| formula | space group | method | result |
|---|---|---|---|
| NaCl-type aluminium phosphide | - | PET-OMAD-S (machine-learned potential) | unit-cell volume 127.0 Å³; number of atoms in the cell 8 |
| YAgS2 | P-421m | PBEsol | unit-cell volume (8 atoms) 168.0 Å³ |
| Mg17Al11Ge | Cm | r2SCAN | unit-cell volume 1143 Å³; number of atoms in the cell 58 |
| MgCdZnSe2S | P1, no. 1 | r2SCAN | unit-cell volume (12 atoms) 295.9 Å³; volume per atom 24.66 Å³ |